tetragonal CuTi35N36 (copper titanium nitride) (P4/mmm, #123) was studied in r2SCAN, where its cell volume V equals 682.6 Å³ and its number of formula units Z equals 1. Within r2SCAN+rVV10, trigonal NiTe3 (nickel telluride) (P-3m1, #164) is found to have a cell volume V of 296.9 Å³, a number of atoms in the cell of 12 and a volume per atom of 24.74 Å³. Within r2SCAN, η-CCr3Nb3 is found to have a cell volume V (112 atoms) of 1520 Å³. Within r2SCAN+U, monoclinic Li3Ni2O6Sb (C2/m, #12) is found to have a cell volume V (Z = 2) of 224.6 Å³.